HSE06+D3(BJ) gives Si2Te3S (P1) a volume of 29.8 Å³/atom.
r²SCAN gives triclinic AgIrO$_4$ (#2) an elastic constant (C44) of 47.6 GPa, an elastic constant (C55) of 24.4 GPa, an elastic constant (C66) of 59.8 GPa, an elastic constant (C14) of 2.0 GPa, an elastic constant (C15) of -16.0 GPa and an elastic constant (C16) of -13.9 GPa.
r²SCAN+U gives orthorhombic MnFe$_2$F$_8$ (#65) a net moment of 0.00 μB/atom.
r²SCAN+rVV10 gives monoclinic MnTa$_2$S$_6$ (#12) a quadrupole coupling size (Ta) of 728 MHz and a highest NQR line (Ta) of 149 MHz.
r²SCAN predicts that monoclinic CoAl$_2$Si$_2$ (#12) has an electrons per atom (filled shells, Co 3d) of 8.1, a band centre from the Fermi level (filled shells, Co 3d) of -2.71 eV, an electrons per atom (filled shells, Al 3p) of 2.0, a band centre from the Fermi level (filled shells, Al 3p) of -5.50 eV, an electrons per atom (filled shells, Si 3p) of 2.9 and a band centre from the Fermi level (filled shells, Si 3p) of -4.88 eV.
SCAN predicts that MoSi2-type OsAl$_2$ has a computed least direct gap of 1.35 eV.
r²SCAN gives cubic Y$_4$Rh$_7$Ge$_6$ (#229) a wavelength (dip in reflectance) of 450 nm and a reflectance (dip in reflectance) of 45 %.
r²SCAN+rVV10 with HSE06 band edges predicts that a Se vacancy in hexagonal W$_2$MoSe$_6$ (#187) (Wyckoff position 2h (1/3, 2/3, 0.41)) (remark: further charges may be stable) has an emission width at 300 K (hole capture at charge -1) of 0.16 eV.
r²SCAN predicts that monoclinic W$_2$Ni$_6$Ru (#12) has a permittivity at 633 nm (ε1) of 1.7 and a permittivity at 633 nm (ε2) of 39.
r²SCAN + spin-orbit coupling gives p-type carriers in orthorhombic Ba$_2$ZnBi$_2$ (#72) (remark: The undoped crystal's own electrons and holes change the coefficient by 10 μV/K or more up to 10²⁰ per cm³ at 300 K, up to 10²⁰ at 600 K and up to 10²⁰ at 900 K, and the second set's often at heavier doping and lower temperature too. Those values hang on the overlap, and on giving electrons and holes the same relaxation time. r2SCAN can close a real gap. HSE06 gives these bands no gap) a Seebeck coefficient at 300 K (doping 1e+18 per cm³) of 13 μV/K, a Seebeck coefficient at 300 K (doping 1e+19 per cm³) of 17 μV/K, a Seebeck coefficient at 300 K (doping 1e+20 per cm³) of 46 μV/K and a Seebeck coefficient at 300 K (doping 1e+21 per cm³) of 20 μV/K.
r²SCAN predicts that ErCu4Au (F-43m) has a plasma frequency of 3.71 eV, a rms Fermi velocity of 3.69 ×10⁵ m/s and a resistivity times mean free path of 15.5 ×10⁻¹⁶ Ω m².
r²SCAN+rVV10 shifted to the HSE06 gap predicts that RbAuThSe3 (Cmcm) has a refractive index at long wavelengths of 2.53, an electronic permittivity of 6.42, a refractive index at 589 nm of 2.75, a birefringence at long wavelengths of 0.216, a birefringence at 589 nm of 0.280 and an onset of direct absorption at 1 per μm of 2.62 eV.
rVV10 gives hexagonal TaNbS$_4$ (#187) (periodic 1/1 multilayer) an energy of formation of -1.16 eV/atom.
r²SCAN+rVV10 predicts that the (100) facet of tetragonal Ba$_2$Ca$_2$Bi$_2$O (#139) (outermost layer Ba$_2$Ca$_2$Bi$_2$O, subsurface Ba$_2$Ca$_2$Bi$_2$O, from the bulk band edges) has a surface electron affinity of 2.81 eV.
r²SCAN+U gives monoclinic Zn$_2$CrF$_6$ (#14) an electron density of states mass of 0.39 m_e, an effective density of conduction states at 300 K of 6.2e+18 per cm³, a distance to the next conduction band of its spin of 1.06 eV, a distance to the conduction bottom of the other spin of 0.07 eV, a hole mass of 28 m_e and a hole density of states mass of 15 m_e.
r²SCAN gives hexagonal Hf$_6$FeSn$_2$ (#189) a resistivity times mean free path along worst axis of 39.8 ×10⁻¹⁶ Ω m² and a spin polarisation of current of 16 %.